Simulation summary

When CsPr2Ag3Te5 (No. 63) is calculated with r²SCAN+rVV10, the specific heat capacity at constant volume cV (T = 298 K) is 0.196 J/(g K).

When Li2CaBr4 (C2/m) is calculated with r²SCAN+rVV10, the specific heat capacity at constant volume cV (T = 298 K) is 0.437 J/(g K).